Calculated properties

Fe5Ge2 [#166] by r2SCAN meta-GGA -> ρ_calc 8.31 g/cm^3, energy above the lowest-energy combination of other phases 89 meV/atom, E_coh 4.42 eV atom⁻¹, density of states at the Fermi level 0.72 per eV per atom
LiScO2 (lithium scandate) [#122] by DFT (PBEsol) -> C13 67.81 GPa, C33 133.3 GPa, C44 43.90 GPa, Hill-averaged Poisson ratio 0.359
La2C3N6 [#167] by r2SCAN meta-GGA -> cell volume per atom 19.4 A^3/atom
CsNbS3 [Amm2] by HSE06 hybrid DFT -> computed energy gap 1.71 eV
NiPdZnGa [P4mm] by r2SCAN meta-GGA -> zz component of the Ni electric-field-gradient tensor in its principal axis system -0.44 ×10²¹ V/m², Ni-site field-gradient asymmetry parameter 0.00, magnitude of e²qQ/h at the Ni site 1.71 MHz, max. NQR freq. (Ni) 0.856 MHz, zz component of the Pd electric-field-gradient tensor in its principal axis system 0.93 ×10²¹ V/m², Pd-site field-gradient asymmetry parameter 0.00
F-43m ZnS (110)/R-3m RbYS2 (10-11) by r2SCAN+rVV10 -> ideal work of separation 0.397 J/m^2, minimum atom–atom distance between film and substrate 2.29 angstrom, interface dipole potential step ΔV 2.05 eV
CrCs4S4 [#137] by HSE06 hybrid DFT -> computed energy gap 2.47 eV
VRu3Ca4O14 [#5] by r2SCAN+U -> ΔH_f -2.24 eV atom⁻¹
AlGaMgO4 [#91] by HSE06 hybrid DFT -> computed minimum direct band gap 5.87 eV, computed band gap including spin-orbit coupling 5.87 eV
Ti2SnO6 [P-31m] by HSE06 hybrid DFT -> computed energy gap 3.53 eV
AgBaAs [#194] by r2SCAN+SOC (remark: The undoped crystal's own electrons and holes change the coefficient by 10 μV/K or more up to 10¹⁸ per cm³ at 600 K and up to 10¹⁹ at 900 K, and the second set's often at heavier doping and lower temperature too. Those values hang on the gap, and on giving electrons and holes the same relaxation time. r2SCAN usually makes a gap too narrow. HSE06 gives these bands a gap of 0.65 eV) -> thermoelectric power of the undoped crystal at 300 K -87 μV K⁻¹, thermoelectric power of the undoped crystal at 600 K 70 μV K⁻¹, thermoelectric power of the undoped crystal at 900 K 79 μV K⁻¹
Bi4Te5S [Cm] by HSE06+SOC -> intrinsic σ/τ along the most conductive axis at 300 K 0.92 ×10¹⁸ per Ω m s, intrinsic σ/τ along the most conductive axis at 600 K 4.1 ×10¹⁸ per Ω m s, intrinsic σ/τ along the most conductive axis at 900 K 8.3 ×10¹⁸ per Ω m s, undoped electrical conductivity over relaxation time along the second principal axis at 300 K 0.74 ×10¹⁸ per Ω m s, undoped electrical conductivity over relaxation time along the second principal axis at 600 K 3.5 ×10¹⁸ per Ω m s, undoped electrical conductivity over relaxation time along the second principal axis at 900 K 7.2 ×10¹⁸ per Ω m s
Al2Hf3N [#213] by r2SCAN meta-GGA -> zz component of the Hf electric-field-gradient tensor in its principal axis system 22.2 ×10²¹ V/m², Hf-site field-gradient asymmetry parameter 0.75, magnitude of e²qQ/h at the Hf site 1809 MHz, max. NQR freq. (Hf) 365 MHz, zz component of the Al electric-field-gradient tensor in its principal axis system -1.62 ×10²¹ V/m², Al-site field-gradient asymmetry parameter 0.00
Y5Gd11O24 [#5], temp. 600 K by r2SCAN meta-GGA -> frequency below which phonons contribute 50% of κ_L 49 cm^-1, frequency below which phonons contribute 90% of κ_L 98 cm^-1
amorphous Y-Al-Hf-O (cation ratio Y:Al:Hf = 72:15:13) by r2SCAN+rVV10 (remark: a learned potential made the glass; this method failed its lab check; its conductivities tend to be low) -> κ_AF at 300 K 0.901 W/m·K, thermal diffusivity at 300 K 0.376 mm²/s
zincblende magnesium selenide by r2SCAN meta-GGA -> average lattice thermal conductivity at 300 K 27.37 W/m·K, directionally averaged lattice thermal conductivity at 300 K without isotope scattering 30.38 W/m·K
ReZnF6 [#148], (11-20) surface plane, 12.9 Å thick by GAM (remark: doubtful: it includes the strain energy of another functional's geometry) -> surface energy γ 0.71 J/m^2
ZrCa2O4 [#55], interstitial zirconium by r2SCAN with HSE06 band edges (remark: further charges may be stable) -> trap level E_t − E_v (2+/+) 4.28 eV, trap depth E_c − E_t (2+/+) 1.19 eV
Sr4SbSe2Cl [#139] by r2SCAN+rVV10 -> m_h (∥ ab) 0.41 m_0, m*_h,∥c 0.79 m_0
zeta-V4C3 by r2SCAN meta-GGA -> ρλ figure of merit along the worst transport axis 24.2 ×10⁻¹⁶ Ω m²
SrSnZnSb2 [Cmc21] by r2SCAN meta-GGA (remark: doubtful: it relaxed to a cell whose proportions differ from the given one's by over 8%) -> density of states within about 0.2 eV of the Fermi energy 0.088 states/eV per atom
Ag2ScAlTe4 [I-4] by r2SCAN+rVV10 -> √⟨u²⟩ per Cartesian component for Ag at 298 K 0.203 angstrom, √⟨u²⟩ per Cartesian component for Sc at 298 K 0.145 angstrom, √⟨u²⟩ per Cartesian component for Al at 298 K 0.140 angstrom, √⟨u²⟩ per Cartesian component for Te at 298 K 0.153 angstrom
In3Cu3O8 [#14] by r2SCAN meta-GGA -> specific heat c_v at 298 K 0.413 J g⁻¹ K⁻¹
BaBiS3 [P212121] by r2SCAN+rVV10 shifted to the HSE06 gap -> computed optical absorption onset relative to E_g 0.67 eV, lowest photon energy with direct absorption coefficient α_dir ≥ 10 μm⁻¹ 2.29 eV, direct absorption coefficient at 589 nm 0.81 per μm, ideal solar conversion efficiency of a 0.5 micron thick PV cell without phonon-assisted absorption 14.2 %
AlGe2Si2As [#156] by HSE06 hybrid DFT -> computed minimum direct band gap 1.74 eV
Cu2PdFe [#99], under uniaxial strain of +2% in the [100] direction, other dimensions fixed by DFT (PBEsol) -> lowest zone-centre optic mode frequency (negative when imaginary) 119.0 cm^-1
MoO3 (molybdenum trioxide) [#7], holes by HSE06+SOC -> absolute Seebeck coefficient S(T = 300 K) at doping level N = 1e+18 cm⁻³ 689 μV K⁻¹, absolute Seebeck coefficient S(T = 300 K) at doping level N = 1e+19 cm⁻³ 491 μV K⁻¹, absolute Seebeck coefficient S(T = 300 K) at doping level N = 1e+20 cm⁻³ 299 μV K⁻¹, absolute Seebeck coefficient S(T = 300 K) at doping level N = 1e+21 cm⁻³ 144 μV K⁻¹
BaCu3Al2 [Cmcm] by r2SCAN meta-GGA -> average formation energy E_f for a vacancy set 1.22 eV
Ti7Cu4S16 [#160] by r2SCAN meta-GGA -> plasma frequency 0.48 eV, root-mean-square Fermi velocity 1.48 ×10⁵ m/s, ρ·λ 379 ×10⁻¹⁶ Ω m², smallest intraband plasma frequency 0.42 eV, maximum plasma frequency 0.57 eV, resistivity scaling figure of merit ρλ for the best axis 276 ×10⁻¹⁶ Ω m²
AlAu2Mg [#225] by r2SCAN meta-GGA -> ε_2^inter(0.5 eV) 49, ε_2^inter(0.75 eV) 22, ε_2^inter(1 eV) 18, ε_2^inter(1.25 eV) 15, ε_2^inter(1.5 eV) 30, ε_2^inter(2 eV) 29
ordered Mg0.25Zn0.75Se [#215] by r2SCAN meta-GGA -> Kurtz–Perry effective second-harmonic generation coefficient d_KP 13.3 pm/V, maximum second-order NLO coefficient d for co-polarized fundamental and SH waves 18.1 pm/V, refractive index 2.406, Miller coefficient 0.121 pm/V
TiGeO4 [#65] by r2SCAN meta-GGA -> ΔH_f -2.56 eV atom⁻¹